First-principles data

Q: What does PBEsol give for orthorhombic IrNi5Cu2Al8 (space group No. 65) (biaxially strained by +1% in the (001) plane)?
A: The largest Cu–ligand distance in the first coordination shell is 2.543 angstrom and the strain along the (001) plane normal is -0.719 %.